α-cobalt sulfate, evaluated at temperature T = 300 K | r²SCAN+U | lattice thermal conductivity (κ_l) along [100]: 8.0 W m⁻¹ K⁻¹ | lattice thermal conductivity along the b axis: 5.8 W m⁻¹ K⁻¹ | κ_L,c: 5.5 W m⁻¹ K⁻¹
AlZr3C2 MAX phase, evaluated at temperature T = 600 K | DFT-r2SCAN (remark: metallic, and in good metals electrons carry most of the heat; by r2SCAN, their part is 23 W/(m K) at 300 K; the lattice part leaves out scattering by electrons, so may be too high) | lattice thermal conductivity κ_L: 4.1 W m⁻¹ K⁻¹ | monoisotopic lattice thermal conductivity: 4.3 W m⁻¹ K⁻¹ | κ_lat (grain size 100 nm): 3.1 W m⁻¹ K⁻¹ | phononic thermal diffusivity: 1.7 mm²/s | C_V per unit volume: 2.44 MJ/(m³ K) | anharmonic phonon linewidth as a percentage of phonon frequency (weighted by heat capacity): 6.6
ordered SrSe0.75S0.25 in #166, evaluated at temperature T = 300 K | r²SCAN+rVV10 | lattice thermal conductivity κ_L: 8.8 W m⁻¹ K⁻¹ | monoisotopic lattice thermal conductivity: 9.1 W m⁻¹ K⁻¹ | κ_lat (grain size 100 nm): 5.9 W m⁻¹ K⁻¹ | phononic thermal diffusivity: 6.5 mm²/s | C_V per unit volume: 1.35 MJ/(m³ K) | anharmonic phonon linewidth as a percentage of phonon frequency (weighted by heat capacity): 0.80
SnCr2MgSe6 in #146, evaluated at temperature T = 600 K | DFT-r2SCAN | lattice thermal conductivity κ_L: 2.2 W m⁻¹ K⁻¹ | monoisotopic lattice thermal conductivity: 2.2 W m⁻¹ K⁻¹ | κ_lat (grain size 100 nm): 1.6 W m⁻¹ K⁻¹ | phononic thermal diffusivity: 1.2 mm²/s | C_V per unit volume: 1.84 MJ/(m³ K) | anharmonic phonon linewidth as a percentage of phonon frequency (weighted by heat capacity): 2.7
melilite-type strontium zinc silicate, evaluated at temperature T = 300 K | DFT-r2SCAN | lattice thermal conductivity (κ_l) along [100]: 2.5 W m⁻¹ K⁻¹ | lattice thermal conductivity along the b axis: 2.5 W m⁻¹ K⁻¹ | κ_L,c: 2.1 W m⁻¹ K⁻¹
NiSeO4 in Cmcm, at 600 K | r²SCAN+U | lattice thermal conductivity κ_L: 5.2 W m⁻¹ K⁻¹ | monoisotopic lattice thermal conductivity: 5.3 W m⁻¹ K⁻¹ | κ_lat (grain size 100 nm): 4.1 W m⁻¹ K⁻¹ | phononic thermal diffusivity: 1.6 mm²/s | C_V per unit volume: 3.20 MJ/(m³ K) | anharmonic phonon linewidth as a percentage of phonon frequency (weighted by heat capacity): 3.6
trirutile-type magnesium tantalate, evaluated at temperature T = 300 K | DFT-r2SCAN | lattice thermal conductivity κ_L: 6.8 W m⁻¹ K⁻¹ | monoisotopic lattice thermal conductivity: 6.8 W m⁻¹ K⁻¹ | κ_lat (grain size 100 nm): 4.6 W m⁻¹ K⁻¹ | phononic thermal diffusivity: 2.5 mm²/s | C_V per unit volume: 2.71 MJ/(m³ K) | anharmonic phonon linewidth as a percentage of phonon frequency (weighted by heat capacity): 3.0
orthorhombic SRO, evaluated at temperature T = 300 K | DFT-r2SCAN | lattice thermal conductivity (κ_l) along [100]: 4.8 W m⁻¹ K⁻¹ | lattice thermal conductivity along the b axis: 4.4 W m⁻¹ K⁻¹ | κ_L,c: 4.3 W m⁻¹ K⁻¹ [expt.: thermal conductivity = 5.97 W/(m K) (perovskite)]
NiBa4O6 in #167, evaluated at temperature T = 300 K | r²SCAN+U | lattice thermal conductivity κ_L: 3.0 W m⁻¹ K⁻¹ | monoisotopic lattice thermal conductivity: 3.0 W m⁻¹ K⁻¹ | κ_lat (grain size 100 nm): 2.2 W m⁻¹ K⁻¹ | phononic thermal diffusivity: 1.4 mm²/s | C_V per unit volume: 2.12 MJ/(m³ K) | anharmonic phonon linewidth as a percentage of phonon frequency (weighted by heat capacity): 2.4
K3Ca2UO6 in C2/m, at 600 K | r²SCAN+U | lattice thermal conductivity (κ_l) along [100]: 2.5 W m⁻¹ K⁻¹ | lattice thermal conductivity along the b axis: 2.3 W m⁻¹ K⁻¹ | κ_L,c: 2.0 W m⁻¹ K⁻¹
jimboite (manganese orthoborate), evaluated at temperature T = 300 K | r²SCAN+U | lattice thermal conductivity κ_L: 4.2 W m⁻¹ K⁻¹ | monoisotopic lattice thermal conductivity: 4.4 W m⁻¹ K⁻¹ | κ_lat (grain size 100 nm): 3.2 W m⁻¹ K⁻¹ | phononic thermal diffusivity: 1.6 mm²/s | C_V per unit volume: 2.69 MJ/(m³ K) | anharmonic phonon linewidth as a percentage of phonon frequency (weighted by heat capacity): 2.8
Ca2RhHfO6 in P21/c, at 600 K | DFT-r2SCAN | lattice thermal conductivity κ_L: 3.0 W m⁻¹ K⁻¹ | monoisotopic lattice thermal conductivity: 3.0 W m⁻¹ K⁻¹ | κ_lat (grain size 100 nm): 2.4 W m⁻¹ K⁻¹ | phononic thermal diffusivity: 0.92 mm²/s | C_V per unit volume: 3.25 MJ/(m³ K) | anharmonic phonon linewidth as a percentage of phonon frequency (weighted by heat capacity): 4.3